Simulation summary

Formula, Symmetry, Theory, Result
La3MgCo8, R3m, r2SCAN, average net Bader charge per La atom 1.07 e; average net Bader charge per Mg atom 1.52 e; average net Bader charge per Co atom -0.59 e
Mn2In2O7, Fd-3m, r2SCAN+U, average net Bader charge per Mn atom 2.04 e; average net Bader charge per In atom 2.01 e; average net Bader charge per O atom -1.16 e
monoclinic Ba2Pd6CuSi, No. 12, r2SCAN, average net Bader charge per Ba atom 1.30 e; average net Bader charge per Pd atom -0.56 e; average net Bader charge per Cu atom -0.08 e; average net Bader charge per Si atom 0.82 e
Na4P2S6, C2/m, r2SCAN, average net Bader charge per Na atom 0.87 e; average net Bader charge per P atom 1.37 e; average net Bader charge per S atom -1.03 e
monoclinic Ba3Rh4In2, No. 12, r2SCAN, average net Bader charge per Ba atom 1.15 e; average net Bader charge per Rh atom -0.91 e; average net Bader charge per In atom 0.09 e
tetragonal Sr2PtN2, No. 139, r2SCAN, average net Bader charge per Sr atom 1.49 e; average net Bader charge per Pt atom -0.11 e; average net Bader charge per N atom -1.43 e
Cs2PoOF4, Cmcm, r2SCAN, average net Bader charge per Cs atom 0.92 e; average net Bader charge per Po atom 2.48 e; average net Bader charge per O atom -1.15 e; average net Bader charge per F atom -0.79 e
triclinic Ag5Au3S4, No. 1, r2SCAN, average net Bader charge per Ag atom 0.42 e; average net Bader charge per Au atom 0.06 e; average net Bader charge per S atom -0.58 e
BiTiNbO6, P1, r2SCAN, average net Bader charge per Bi atom 2.08 e; average net Bader charge per Ti atom 2.33 e; average net Bader charge per Nb atom 2.85 e; average net Bader charge per O atom -1.21 e
rhombohedral PuWN3, No. 161, r2SCAN, average net Bader charge per Pu atom 1.99 e; average net Bader charge per W atom 2.56 e; average net Bader charge per N atom -1.52 e
hexagonal Y5Tl3, No. 193, r2SCAN, average net Bader charge per Y atom 1.37 e; average net Bader charge per Tl atom -2.29 e
Zr5Cr, C2/m, r2SCAN, average net Bader charge per Zr atom 0.21 e; average net Bader charge per Cr atom -1.06 e